Bi₃FeO (Pm3̄m, No. 221) was studied in MACE-MPA-0 (machine-learned potential) (remark: not the ground state), where its min. optical phonon freq. at Γ (imag. as negative) equals -151.7 cm⁻¹.
Within AM05, Bi₂MgRb₂Sr (P4̄m2, No. 115) (on the lattice of Cs2SrMgBi2) is found to have a min. optical phonon freq. at Γ (imag. as negative) of 42.53 cm⁻¹.
CdNi₄Sb (C2/m, No. 12) was studied in HSE06 (remark: doubtful), where its min. optical phonon freq. at Γ (imag. as negative) equals -41.82 cm⁻¹.
CaPt₂SrZn (Imm2, No. 44) was studied in PBEsol, where its min. optical phonon freq. at Γ (imag. as negative) equals 83.53 cm⁻¹.
Within PBEsol, diamond (C) (-1.5% biaxial strain in the (110) plane) is found to have a min. optical phonon freq. at Γ (imag. as negative) of 1318 cm⁻¹, an ε∞ (isotropic average) of 5.838 and an orientationally averaged refractive index in the long-wavelength limit of 2.416. In the lab, unstrained C (diamond, Fd-3m) shows an electronic permittivity of 5.7 and a refractive index of 2.419 (298 K).
Fe3CoNi2Ge2 (Fmmm) was studied in PET-OMat-S (machine-learned potential), where its min. optical phonon freq. at Γ (imag. as negative) equals 28.77 cm⁻¹.
Within HSEsol, Ag₃Pt (Pm3̄m, No. 221) (+3% uniaxial strain along [111], other dimensions held) (remark: doubtful: differences from other cells or methods may come from unequal k-meshes, smearings or other settings) is found to have a min. optical phonon freq. at Γ (imag. as negative) of 106.6 cm⁻¹.
LiAlO2 (I-42d) was studied in r2SCAN, where its min. optical phonon freq. at Γ (imag. as negative) equals 304.4 cm⁻¹.
Cu₄InSn (F4̄3m, No. 216) was studied in HISS, where its min. optical phonon freq. at Γ (imag. as negative) equals 62.22 cm⁻¹.
AlN₂Sc (R3m, No. 160) (+1% biaxial strain in the (0001) plane) was studied in BEEF-vdW, where its min. optical phonon freq. at Γ (imag. as negative) equals 172.5 cm⁻¹.
Within rVV10, C18H10Cl2N2O4 (P21/c) (at 6 GPa) is found to have a min. optical phonon freq. at Γ (imag. as negative) of 54.51 cm⁻¹.
Nb2VRh (P4/mmm) (+3% biaxial strain in the (001) plane) was studied in SG4, where its min. optical phonon freq. at Γ (imag. as negative) equals 119.9 cm⁻¹.
Within HSE06, Cs2GeCl5Br (I4mm) (-0.8% uniaxial strain along [110]) is found to have a min. optical phonon freq. at Γ (imag. as negative) of 39.53 cm⁻¹.
Li3As (Fm-3m) was studied in PET-OMAD-S (machine-learned potential), where its min. optical phonon freq. at Γ (imag. as negative) equals 185.7 cm⁻¹.
Cu₂GaRh (P4/mmm, No. 123) (+1% uniaxial strain along [110]) was studied in r2SCAN, where its min. optical phonon freq. at Γ (imag. as negative) equals 144.5 cm⁻¹.
S₂Sc₃ (R3̄m, No. 166) was studied in PBEsol, where its min. optical phonon freq. at Γ (imag. as negative) equals 134.1 cm⁻¹, its phonon-limited in-plane resistivity ρab at 300 K equals 108.2 μΩ-cm, its c-axis electron-phonon resistivity at 300 K equals 67.12 μΩ-cm, its electron-phonon coupling parameter equals 0.396 and its average distance an electron travels between collisions at 300 K equals 2.501 nm.